DFT results

r²SCAN gives Sr2Rh2ZnGa (Ibam) a field gradient Vzz (Sr) of -0.33 ×10²¹ V/m², a field gradient's asymmetry (Sr) of 0.39, a quadrupole coupling size (Sr) of 2.42 MHz, a highest NQR line (Sr) of 0.398 MHz, a field gradient Vzz (Rh) of -1.95 ×10²¹ V/m² and a field gradient's asymmetry (Rh) of 0.21. r²SCAN predicts that pentacopper silicide (No. 65) has a percent change of axes for 1 percent of volume (a) of 0.42, a percent change of axes for 1 percent of volume (b) of 0.15 and a percent change of axes for 1 percent of volume (c) of 0.42. derived from HSE06, and from the study of a defect (r2SCAN, against HSE06's band edges) predicts that interstitial H in CdTiO3 (R3c) has a formation energy of H⁺ at hydrogen's donor level of 1.92 eV. TASK predicts that C6H6S6 (No. 14) has a hole mass (harmonic mean over directions) of 3.997 m_e. r²SCAN gives NbCo2B (No. 14) a mean ε2 of the transitions between bands from 800 to 2500 nm of 40.5, a mean absorption of a small sphere in water from 700 to 1350 nm of 3.06 μm² per μm³ and a mean absorption of a small sphere in water from 400 to 700 nm of 8.9 μm² per μm³. r2SCAN+rVV10 gives BaAsSe3 (No. 14) (absolute temperature 300 K) a lattice thermal conductivity (a) of 0.85 W/(m K), a lattice thermal conductivity (b) of 0.80 W/(m K) and a lattice thermal conductivity (c) of 1.1 W/(m K). HSE gives Ca2OS (I-42d) a theoretical smallest direct gap of 4.472 eV. r2SCAN with HSE06 band edges gives the interface between MoN and ZnO (10-10) (remark: this method failed its lab check) an electron barrier of 0.30 eV and a hole barrier of 2.20 eV. r²SCAN predicts that Mg4Rh3Cu (I4/mmm) has an absorption of a small sphere in water (400 to 700 nm) of 23 μm²/μm³ and an absorption of a small sphere in water (700 to 1350 nm) of 4.8 μm²/μm³. r2SCAN+rVV10 predicts that K3YBi2S6 (No. 12) has a distance to the next valence band of 0.18 eV. r²SCAN predicts that SrSO4 (Cmcm) has an electron density of states mass of 0.51 m_e, an effective density of conduction states at 300 K of 9.1e+18 per cm³, a distance to the next conduction band of 1.96 eV, a hole mass of 5.0 m_e, a hole density of states mass of 8.0 m_e and an effective density of valence states at 300 K of 5.7e+20 per cm³. MACE-MPA-0 (machine-learned potential) gives AlLaPt (No. 129) an elastic constant C44 of 20.60 GPa, a Poisson's ratio (Hill average) of 0.384, a longitudinal speed of sound in a polycrystal of 3.505 km/s, a transverse speed of sound in a polycrystal of 1.522 km/s and an elastic Debye temperature of 182.1 K.